First-principles data

DFT-r2SCAN gives orthorhombic SiP2 (space group Pnma) a total magnetic moment per atom of 0.00 μ_B/atom.

r²SCANh predicts that Fe4MnKCsO9 (space group #63) has a total magnetic moment per atom of 0.00 μ_B/atom.

DFT-PBE gives BaPd2Ge2 (space group I4/mmm) a total magnetic moment per atom of 0.00 μ_B/atom.

DFT-PBE gives Mn4Rh4C (space group P4/mmm) a total magnetic moment per atom of 0.00 μ_B/atom.

DFT-HSE06 gives Al2BO3F3 (space group #155) a total magnetic moment per atom of 0.00 μ_B/atom.

DFT-PBE gives PbCs (space group #15) a total magnetic moment per atom of 0.00 μ_B/atom.

r²SCAN+U gives Ni4LiO5 (space group #87) a total magnetic moment per atom of 0.00 μ_B/atom.

DFT-PBE predicts that AlPS (space group #198) has a total magnetic moment per atom of 0.00 μ_B/atom.

r²SCAN+rVV10 gives tetragonal CsPb2Br5 (space group I4/mcm) a total magnetic moment per atom of 0.00 μ_B/atom.

DFT-r2SCAN predicts that Hf2RhIn8 (space group P4/mmm) has a total magnetic moment per atom of 0.00 μ_B/atom.

DFT-r2SCAN gives CrCs2Te2 (space group #132) (remark: the magnetic order is undecided) a total magnetic moment per atom of 0.80 μ_B/atom.

r²SCAN+U gives CoFeO(PO4) (space group C2/c) a total magnetic moment per atom of 0.00 μ_B/atom.